First-principles data

r²SCAN predicts that NbCo2Cu intermetallic in Fm-3m has a volume of the unit cell of 194.9 Å³, a number of atoms in the cell of 16 and a volume per atom of 12.18 Å³.
PBEsol predicts that TiSnSi2O8 in P3m1 has a cell volume V of 257.2 Å³ and a number of atoms in the cell of 12.
r²SCAN+rVV10 gives cesium calcium indium chloride (Cs2Ca2InCl7) in I4/mmm a cell volume V of 778.8 Å³ and a number of formula units Z of 2.
SCAN gives TiNiCuAl intermetallic in F-43m a unit-cell volume of 203.9 Å³, a number of formula units Z of 4 and a volume per atom of 12.74 Å³.
r²SCAN predicts that FePt7Cu4 intermetallic in C2/m has a unit cell volume (24 atoms) of 334.8 Å³.
PET-MAD-S 1.6 (machine-learned potential) predicts that RbAu intermetallic in Pm-3m has a unit cell volume of 67.38 Å³ and a number of atoms in the cell of 2.
r²SCAN predicts that rhombohedral K2Sn2O3 in R-3m has a unit cell volume (hexagonal axes) of 446.9 Å³ and a number of formula units Z of 3.
rev-vdW-DF2 predicts that ZrS2Br2 in C2/m has a unit cell volume of 526.5 Å³, a number of atoms in the cell of 20 and a volume per atom of 26.32 Å³.